Calculated properties

Formula  Symmetry  Case  Theory  Remark  Result
amorphous ZrO2  -  C at the O position  HSE06  this method failed its lab check; a learned potential made the glass; often metastable  σ[ε(0/-1)] over sites, level referenced to the VBM 0.27 eV; σ[ε(+1/-1)] over sites, level referenced to the VBM 0.19 eV
MnFeB2  P21/m  -  r²SCAN  -  shear modulus of elasticity 183 GPa; tensile modulus 437 GPa; Poisson's ratio ν 0.19; ρ_calc 6.67 g cm⁻³; B 234 GPa; elastic anisotropy (universal index) 0.13
FeCu3Ni3  I4mm  -  PET-OMat-S (machine-learned potential)  -  C44 102.1 GPa; Poisson's ratio (Voigt–Reuss–Hill average) 0.320; longitudinal sound velocity v_l (polycrystalline) 5.370 km s⁻¹; transverse sound velocity v_t of the polycrystalline aggregate 2.764 km s⁻¹; elastic Debye temperature θ_D 410.7 K
Ba3BiRuIrO9  Cc  -  r2SCAN shifted to the HSE06 gap  -  index of refraction at 40° to the a-axis for a wavelength of 589 nm 1.91; refractive index at 589 nm for light polarized at 9° to b 2.07; n at 589 nm along the indicatrix axis 37° from the crystallographic c axis 2.18
V3IrN  Pm-3m  -  PET-OMat-S (machine-learned potential)  -  arithmetic mean of the Voigt and Reuss shear moduli 81.76 GPa; VRH-averaged elastic modulus E 222.1 GPa; C11 442.7 GPa; C12 170.4 GPa; C44 57.37 GPa; Poisson's ratio (Voigt–Reuss–Hill average) 0.358
Mg(XeF2)2(AsF6)2  Pbam  -  r2SCAN+rVV10  -  mean force-constant self-term for Mg 171 N/m; mean force-constant self-term for As 840 N/m; mean force-constant self-term for Xe 214 N/m; mean force-constant self-term for F 175 N/m
ordered Ba0.25Sr0.75S(110) slab  P4/mmm  outermost layer BaSr3S4, subsurface BaSr3S4, from the bulk band edges  r2SCAN+rVV10  -  surface electron affinity (EA) 2.06 eV
Hf8Rh3Ag  P4/mmm  -  r²SCAN  -  incompressibility 145 GPa
TlUO3Cl  P21/m  -  r2SCAN+rVV10  -  thallium electric field gradient (V_zz) 3.49 ×10²¹ V/m²; asymmetry parameter of the electric field gradient at Tl 0.44; uranium electric field gradient (V_zz) 59.4 ×10²¹ V/m²; asymmetry parameter of the electric field gradient at U 0.93; chlorine electric field gradient (V_zz) -5.52 ×10²¹ V/m²; asymmetry parameter of the electric field gradient at Cl 0.31
MgIr5Al4  P4/mmm  -  r²SCAN  -  incompressibility 225 GPa
Mn2FeSnO6  P1  -  r²SCAN  -  mean Fe spin moment together with the spin it induces in its surroundings 4.75 μB
ordered Mg0.5Zn0.5Se  Cm  -  PBEsol  -  formation enthalpy -0.93 eV atom⁻¹